DFT results

## 1T-Lu2CCl2 (P-3m1)
r²SCAN+rVV10 results
exfoliation energy: 14.8 meV/Å²

## Zr3CCl4 (P3m1)
DFT-r2SCAN results
spin polarisation of the current, negative for the minority spin: 0.0 %
lowest plasma frequency of any direction: 0.12 eV
highest plasma frequency of any direction: 2.73 eV
resistivity times mean free path: 54.0 10⁻¹⁶ Ω m²
resistivity times mean free path, along the best axis: 36.1 10⁻¹⁶ Ω m²
root-mean-square Fermi velocity: 4.25 10⁵ m/s

## Sr2Ca3Al3 (I4cm)
DFT-r2SCAN results
largest atomic moment: 0.12 μB
magnetisation: 0.01 T
size of the spin polarisation at Fermi level: 0.0 %
lead of parallel spins over the best other order: 10 meV per magnetic atom

## In3GaAlP5(11-20) slab (R3m), film thickness 6.1 Å
HSE03 results
computed band gap: 1.12 eV